First-principles data

r2SCAN+rVV10 predicts that C7H6FNS in P-1 has a 2p orbital population per C atom (occupied states) of 2.7, a centre of gravity of the occupied C 2p states with respect to the top of the valence band of -5.69 eV, a 1s orbital population per H atom (occupied states) of 0.6, a centre of gravity of the occupied H 1s states with respect to the top of the valence band of -7.10 eV, a 2p orbital population per N atom (occupied states) of 3.9 and a centre of gravity of the occupied N 2p states with respect to the top of the valence band of -6.46 eV. DFT-r2SCAN predicts that tetragonal Al2Au2Eu in P4/nmm has a 3p orbital population per Al atom (occupied states) of 2.3 and a DOS-weighted average of E − E_F over occupied Al 3p states of -3.12 eV. DFT-r2SCAN predicts that YbFeB4 in Pbam has a 2p orbital population per B atom (occupied states) of 2.5 and a DOS-weighted average of E − E_F over occupied B 2p states of -4.56 eV. r2SCAN+rVV10 predicts that rhombohedral TaTe8Ti3 in R-3m has a 5p orbital population per Te atom (occupied states) of 4.3 and a DOS-weighted average of E − E_F over occupied Te 5p states of -2.94 eV.